DFT results

Within GGA-PBEsol, diamond cubic silicon (remark: doubtful) is found to have a linear CTE α$_{avg}$ (300 K) of 2.413 ×10⁻⁶ K⁻¹. When it is measured, the linear thermal expansion coefficient is 2.5 10⁻⁶/K (diamond cubic, 298 K).
alpha-cristobalite GeO2 (space group P41212) was studied in GGA-PBEsol (remark: doubtful), where its linear CTE α$_{avg}$ (300 K) equals 14.29 ×10⁻⁶ K⁻¹ and its Grüneisen parameter at 300 K equals 0.388. As measured, GeO2 (amorphous) has a linear thermal expansion coefficient of 7.7 10⁻⁶/K (300 to 500 K, glass, below Tg). As measured, GeO2 (rutile, P42/mnm) has a Grüneisen parameter of 1.166 (293 K, thermal, from Hill average bulk modulus, ultrasonic pulse).
Within GGA-PBE, rocksalt potassium bromide (space group Fm$\bar{3}$m, #225) (pressurized to 6 GPa) (remark: doubtful) is found to have a linear CTE α$_{avg}$ (300 K) of 13.93 ×10⁻⁶ K⁻¹ and a Grüneisen parameter at 300 K of 1.199. Experimentally, KBr (Fm-3m) at ambient pressure has a linear thermal expansion coefficient of 43 10⁻⁶/K (293 to 333 K) and a Grüneisen parameter of 1.43 (adiabatic decompression).
B3 aluminum antimonide (pressurized to 6 GPa) was studied in GGA-PBEsol (remark: doubtful), where its linear CTE α$_{avg}$ (300 K) equals -0.771 ×10⁻⁶ K⁻¹ and its Grüneisen parameter at 300 K equals -0.132. Experiment gives AlSb (F-43m) at ambient pressure a Grüneisen parameter of 0.6 (high-temperature value, thermal expansion). Experiment gives AlSb (zincblende, F-43m) at ambient pressure a linear thermal expansion coefficient of 3.7 10⁻⁶/K (300 K).
Within PET-OMAD-S (machine-learned potential), rocksalt zirconium carbide (pressurized to 6 GPa) is found to have a linear CTE α$_{avg}$ (300 K) of 5.350 ×10⁻⁶ K⁻¹ and a Grüneisen parameter at 300 K of 1.483. Experiment gives ZrC (Fm-3m) at ambient pressure a linear thermal expansion coefficient of 7 10⁻⁶/K (mean value).